DFT results

Q: What does HLE16 give for Ru replacing Hf in tetragonal HfGeO4 [I41/a, No. 88] (25% Ru-doped)?
A: The net spin magnetic moment per cell is 2.001 μ_B and the largest on-site spin moment is 1.750 μ_B.

Q: What does r2SCAN give for φ-Mn3Al10(10-12)?
A: The WF is 4.18 eV.